According to r2SCAN+rVV10 shifted to the HSE06 gap, Pb<sub>2</sub>Br<sub>3</sub>F in C2/m has an onset of direct absorption at 1 per μm of 3.73 eV, a computed onset above band gap of 0.39 eV, an onset of direct absorption at 10 per μm of 4.37 eV, a direct absorption at 589 nm of 0.00 per μm and an efficiency of an ideal solar cell 0.5 μm thick by direct absorption of 0.5 %.

According to r2SCAN shifted to the HSE06 gap, glauberite Na<sub>2</sub>CaS<sub>2</sub>O<sub>8</sub> has an onset of direct absorption at 1 per μm of 8.63 eV, a computed onset above band gap of 1.01 eV, an onset of direct absorption at 10 per μm of 9.19 eV, a direct absorption at 589 nm of 0.00 per μm and an efficiency of an ideal solar cell 0.5 μm thick by direct absorption of 0.0 %.

At the r2SCAN shifted to the HSE06 gap level, Ga<sub>3</sub>RbP<sub>6</sub>O<sub>20</sub> in C222<sub>1</sub> shows an onset of direct absorption at 1 per μm of 7.67 eV, a computed onset above band gap of 0.82 eV, an onset of direct absorption at 10 per μm of 8.52 eV, a direct absorption at 589 nm of 0.00 per μm and an efficiency of an ideal solar cell 0.5 μm thick by direct absorption of 0.0 %.

At the r2SCAN+rVV10 shifted to the HSE06 gap level, Be<sub>2</sub>ICl<sub>3</sub> in Cm shows an onset of direct absorption at 1 per μm of 6.64 eV, a computed onset above band gap of 0.14 eV, an onset of direct absorption at 10 per μm of 6.95 eV, a direct absorption at 589 nm of 0.00 per μm and an efficiency of an ideal solar cell 0.5 μm thick by direct absorption of 0.0 %.

According to r2SCAN shifted to the HSE06 gap, CsAu(IO3)4 in C2 has an onset of direct absorption at 1 per μm of 3.73 eV, a computed onset above band gap of 0.02 eV, an onset of direct absorption at 10 per μm of 3.91 eV, a direct absorption at 589 nm of 0.00 per μm and an efficiency of an ideal solar cell 0.5 μm thick by direct absorption of 0.4 %.

According to r2SCAN+rVV10 shifted to the HSE06 gap, TaRbCl<sub>6</sub> in C2/c has an onset of direct absorption at 1 per μm of 4.05 eV, a computed onset above band gap of 0.10 eV, an onset of direct absorption at 10 per μm of 4.15 eV, a direct absorption at 589 nm of 0.00 per μm and an efficiency of an ideal solar cell 0.5 μm thick by direct absorption of 0.0 %.

According to r2SCAN+U shifted to the HSE06 gap, CrFeY<sub>2</sub>O<sub>6</sub> in P2<sub>1</sub>/c has an onset of direct absorption at 1 per μm of 3.27 eV, a computed onset above band gap of 0.18 eV, an onset of direct absorption at 10 per μm of 3.50 eV, a direct absorption at 589 nm of 0.00 per μm and an efficiency of an ideal solar cell 0.5 μm thick by direct absorption of 2.4 %.

At the r2SCAN shifted to the HSE06 gap level, Mg2O(SO4) in C2/m shows an onset of direct absorption at 1 per μm of 6.87 eV, a computed onset above band gap of 0.36 eV, an onset of direct absorption at 10 per μm of 8.81 eV, a direct absorption at 589 nm of 0.00 per μm and an efficiency of an ideal solar cell 0.5 μm thick by direct absorption of 0.0 %.

According to r2SCAN shifted to the HSE06 gap+SOC, K<sub>4</sub>RbI<sub>5</sub> in I4/mmm has an onset of direct absorption at 1 per μm of 4.70 eV, a computed onset above band gap of 0.02 eV, an onset of direct absorption at 10 per μm of 5.68 eV, a direct absorption at 589 nm of 0.00 per μm and an efficiency of an ideal solar cell 0.5 μm thick by direct absorption of 0.0 %.

According to r2SCAN+rVV10 shifted to the HSE06 gap, H<sub>2</sub>SO<sub>4</sub> in P2<sub>1</sub>/c has an onset of direct absorption at 1 per μm of 9.30 eV, a computed onset above band gap of 0.91 eV, an onset of direct absorption at 10 per μm of 10.14 eV, a direct absorption at 589 nm of 0.00 per μm and an efficiency of an ideal solar cell 0.5 μm thick by direct absorption of 0.0 %.

At the r2SCAN+rVV10 shifted to the HSE06 gap level, C<sub>6</sub>H<sub>10</sub>S<sub>2</sub> in P2<sub>1</sub>/c shows an onset of direct absorption at 1 per μm of 4.53 eV, a computed onset above band gap of 0.01 eV, an onset of direct absorption at 10 per μm of 4.72 eV, a direct absorption at 589 nm of 0.00 per μm and an efficiency of an ideal solar cell 0.5 μm thick by direct absorption of 0.0 %.

At the r2SCAN+rVV10 shifted to the HSE06 gap level, NaCs<sub>2</sub>Cl<sub>3</sub> in Cmcm shows an onset of direct absorption at 1 per μm of 6.41 eV, a computed onset above band gap of 0.18 eV, an onset of direct absorption at 10 per μm of 7.17 eV, a direct absorption at 589 nm of 0.00 per μm and an efficiency of an ideal solar cell 0.5 μm thick by direct absorption of 0.0 %.

At the r2SCAN+U+rVV10 shifted to the HSE06 gap level, CrF3 in R-3 shows an onset of direct absorption at 1 per μm of 5.44 eV, a computed onset above band gap of 0.03 eV, an onset of direct absorption at 10 per μm of 6.20 eV, a direct absorption at 589 nm of 0.00 per μm and an efficiency of an ideal solar cell 0.5 μm thick by direct absorption of 0.0 %.

According to r2SCAN shifted to the HSE06 gap, La<sub>2</sub>Si<sub>2</sub>O<sub>7</sub> in P2<sub>1</sub>/c has an onset of direct absorption at 1 per μm of 6.78 eV, a computed onset above band gap of 0.49 eV, an onset of direct absorption at 10 per μm of 7.02 eV, a direct absorption at 589 nm of 0.00 per μm and an efficiency of an ideal solar cell 0.5 μm thick by direct absorption of 0.0 %.

According to r2SCAN shifted to the HSE06 gap, ThRa<sub>2</sub>O<sub>4</sub> in Pbam has an onset of direct absorption at 1 per μm of 4.72 eV, a computed onset above band gap of 0.58 eV, an onset of direct absorption at 10 per μm of 5.22 eV, a direct absorption at 589 nm of 0.00 per μm and an efficiency of an ideal solar cell 0.5 μm thick by direct absorption of 0.0 %.

According to r2SCAN shifted to the HSE06 gap, Fr<sub>3</sub>AmP<sub>2</sub>O<sub>8</sub> in P-3m1 has an onset of direct absorption at 1 per μm of 5.20 eV, a computed onset above band gap of 1.66 eV, an onset of direct absorption at 10 per μm of 5.29 eV, a direct absorption at 589 nm of 0.00 per μm and an efficiency of an ideal solar cell 0.5 μm thick by direct absorption of 0.0 %.

According to r2SCAN+rVV10 shifted to the HSE06 gap, CuAgLi<sub>2</sub>Br<sub>4</sub> in Pmn2<sub>1</sub> has an onset of direct absorption at 1 per μm of 3.43 eV, a computed onset above band gap of 0.09 eV, an onset of direct absorption at 10 per μm of 4.92 eV, a direct absorption at 589 nm of 0.00 per μm and an efficiency of an ideal solar cell 0.5 μm thick by direct absorption of 1.6 %.

At the r2SCAN shifted to the HSE06 gap level, LiPmS2 in R-3m (remark: 4f levels left out) shows an onset of direct absorption at 1 per μm of 3.58 eV, a computed onset above band gap of 0.93 eV, an onset of direct absorption at 10 per μm of 3.64 eV, a direct absorption at 589 nm of 0.00 per μm and an efficiency of an ideal solar cell 0.5 μm thick by direct absorption of 0.7 %.

At the r2SCAN shifted to the HSE06 gap level, SrYbCN<sub>2</sub>Cl<sub>2</sub> in Cm shows an onset of direct absorption at 1 per μm of 3.28 eV, a computed onset above band gap of 0.31 eV, an onset of direct absorption at 10 per μm of 3.38 eV, a direct absorption at 589 nm of 0.00 per μm and an efficiency of an ideal solar cell 0.5 μm thick by direct absorption of 2.4 %.

According to r2SCAN shifted to the HSE06 gap, CrSc<sub>3</sub>Mg<sub>2</sub>S<sub>8</sub> in R-3m has an onset of direct absorption at 1 per μm of 2.82 eV, a computed onset above band gap of 0.22 eV, an onset of direct absorption at 10 per μm of 3.19 eV, a direct absorption at 589 nm of 0.00 per μm and an efficiency of an ideal solar cell 0.5 μm thick by direct absorption of 6.3 %.

According to r2SCAN shifted to the HSE06 gap, GaBe<sub>2</sub>KF<sub>8</sub> in C2/m has an onset of direct absorption at 1 per μm of 8.77 eV, a computed onset above band gap of 0.15 eV, an onset of direct absorption at 10 per μm of 9.99 eV, a direct absorption at 589 nm of 0.00 per μm and an efficiency of an ideal solar cell 0.5 μm thick by direct absorption of 0.0 %.

At the r2SCAN+rVV10 shifted to the HSE06 gap level, Li<sub>2</sub>CsCl<sub>3</sub> in Pbcn shows an onset of direct absorption at 1 per μm of 6.99 eV, a computed onset above band gap of 0.09 eV, an onset of direct absorption at 10 per μm of 7.82 eV, a direct absorption at 589 nm of 0.00 per μm and an efficiency of an ideal solar cell 0.5 μm thick by direct absorption of 0.0 %.

According to r2SCAN+U shifted to the HSE06 gap, K2MoF5 in C2/c has an onset of direct absorption at 1 per μm of 5.07 eV, a computed onset above band gap of 1.06 eV, a direct absorption at 589 nm of 0.00 per μm and an efficiency of an ideal solar cell 0.5 μm thick by direct absorption of 0.0 %.

According to r2SCAN shifted to the HSE06 gap, Mo<sub>3</sub>InMgLiO<sub>12</sub> in P-1 has an onset of direct absorption at 1 per μm of 4.99 eV, a computed onset above band gap of 0.21 eV, an onset of direct absorption at 10 per μm of 5.49 eV, a direct absorption at 589 nm of 0.00 per μm and an efficiency of an ideal solar cell 0.5 μm thick by direct absorption of 0.0 %.